Calculated properties

We ran DFT-r2SCAN on orthorhombic Ca2PN3 (Cmce, orthorhombic) (temperature: 300 K) and found that its median mean free path of heat-carrying phonons is 31 nm, its v_median of heat-carrying phonons is 4.4 km s⁻¹ and its median relaxation time τ of the heat carriers is 6.5 ps. When Y3Pt12Ga (P4/mmm) is calculated with DFT-r2SCAN, the Vzz(Ga) is -1.44 ×10²¹ V/m², the EFG asymmetry (Ga) is 0.00, the abs(CQ) for Ga is 5.97 MHz and the position of the highest-frequency peak in the gallium NQR spectrum is 2.99 MHz. We ran DFT-r2SCAN on tetragonal La2TiPt4Si3 (P-4m2, tetragonal) and found that its density of states at the Fermi level with spin-orbit coupling is 0.55 per eV per atom and its atomisation energy per atom including spin-orbit effects is 5.84 eV atom⁻¹. We ran r2SCAN+U+rVV10 on Cs3AgCo2Br8 (P-3m1) and found that its atomic volume is 35 Å^3/atom. When tetragonal AgMg2AlSe4 (I-42m, tetragonal) is calculated with DFT-r2SCAN, the r2SCAN-calculated ε_inf is 5.04. We ran DFT-r2SCAN on Mg2Ir2P (P4/mbm) and found that its density of states within about 0.2 eV of the Fermi energy is 0.513 states/eV per atom. We ran SevenNet-0 (machine-learned potential) on Ge replacing C (GeC) (next to 4 Si) in trigonal HfWSi2C4 (P3m1, trigonal) (1 out of 16) and found that its substitutional energy is 1.5 eV. When MgAl2O4 (Cmcm) is calculated with AM05 (remark: doubtful: it includes the strain energy of another functional's geometry), the ΔE relative to Fd-3m is 93.00 meV/atom. We ran PET-OMat-S (machine-learned potential) on orthorhombic CrPt3 (Pmmn, orthorhombic) (remark: not the ground state; without LO-TO splitting) and found that its highest-frequency Γ mode without LO–TO splitting is 261 1/cm. We ran DFT-r2SCAN on Tutton salt Rb2Mg(SeO4)2·6H2O and found that its electron m* (∥ a) is 0.61 m_e, its out-of-plane (⊥ ab) electron effective mass m* is 0.64 m_e and its electron mass parallel to the b-axis is 0.66 m_e. When the (103) surface of tetragonal Sr2Cu3O4Br2 (I4/mmm, tetragonal) (terminated by a half layer of Cu, with O2Br beneath, from the bulk band edges) is calculated with DFT-HSE06, the surface electron affinity (EA) is 3.1 eV. We ran r2SCAN + SOC on free carriers (electrons) in pirquitasite (AZTS) (I-4, tetragonal) and found that its thermopower at 300 K for a doping level of 1e+18 cm⁻³ is -262 μV/K, its thermopower at 300 K for a doping level of 1e+19 cm⁻³ is -101 μV/K and its thermopower at 300 K for a doping level of 1e+20 cm⁻³ is -29 μV/K. When Y2CuO4 (I4/mmm) is calculated with DFT-HSE06, the calculated energy band gap is 2.6 eV. When C8H12N2O2 (P21/c) is calculated with DFT-HSE06, the calculated smallest direct band-gap energy Eg,dir is 3.50 eV and the calculated SOC-corrected band gap is 3.40 eV. When orthorhombic Ca4Mn2O7 (Cmce, orthorhombic) (temperature: 300 K) is calculated with r2SCAN+U, the 50% thermal conductivity accumulation frequency at 100 nm grain size is 78 1/cm and the 90% thermal conductivity accumulation frequency at 100 nm grain size is 396 1/cm. We ran HSEsol on the (101) surface of tetragonal Zr2NbSi2 (P4/mbm, tetragonal) (film thickness 11.4 Å) (remark: doubtful: it includes the strain energy of another functional's geometry) and found that its surface energy per unit area is 2.8 J m⁻².